When Zr3SSe5 [P3m1] is calculated with DFT (LDA), the unit cell volume is 210.2 Å³ and the number of formula units Z is 1. When AgInSe2 [R-3m] is calculated with DFT-r2SCAN, the volume of the conventional unit cell (hexagonal axes, 12 atoms) is 270.7 Å³. When HgSbP [P3m1] is calculated with DFT-PBEsol, the unit-cell volume (3 atoms) is 69.45 Å³. We ran N12 on Zr2SbP [P63/mmc] and found that its conventional cell volume is 160.2 Å³, its number of atoms in the cell is 8 and its volume per atom is 20.03 Å³. When Y4As3 [I-43d] is calculated with revTPSS, the cell volume V (Z = 4) is 649.0 Å³. We ran MACE-MPA-0 (machine-learned potential) on anticotunnite Mg2Ge and found that its volume of the unit cell is 241.8 Å³ and its number of formula units Z is 4. When Ce4N4Te3 [Amm2] is calculated with DFT-r2SCAN, the volume of the conventional unit cell (Z = 2) is 474.5 Å³. When O3-NaCoO2 [R-3m] is calculated with r2SCAN+rVV10, the volume of the conventional unit cell (hexagonal axes) is 110.2 Å³ and the number of atoms in the cell is 12. We ran HSE03 on KErS2 [P63/mmc] and found that its volume of the conventional unit cell is 205.0 Å³ and its number of atoms in the cell is 8. We ran r2SCAN+rVV10 on Ga2Si2O7 [C2/c] and found that its conventional cell volume is 479.6 Å³ and its number of formula units Z is 4. When wurtzite BN is calculated with PBE+D3(BJ), the volume of the unit cell is 23.52 Å³ and the number of atoms in the cell is 4. When CdSc2O4 [P-42m] is calculated with DFT-HSE06, the unit cell volume (7 atoms) is 115.8 Å³ and the volume per atom is 16.54 Å³. When CsHfBr3 [P63/mmc] is calculated with PET-OMat-S (machine-learned potential), the unit cell volume is 346.9 Å³ and the number of atoms in the cell is 10. When NaLuSi2O4(OH)4 [P21] is calculated with r2SCAN+rVV10, the cell volume V (Z = 2) is 294.1 Å³ and the volume per atom is 9.190 Å³. When Zr2Fe3Si [P63/mmc] is calculated with DFT-r2SCAN, the unit-cell volume is 175.5 Å³ and the number of atoms in the cell is 12. We ran DFT-PBEsol on LuMnRuSi2 [I-4m2] and found that its cell volume is 153.8 Å³ and its number of atoms in the cell is 10.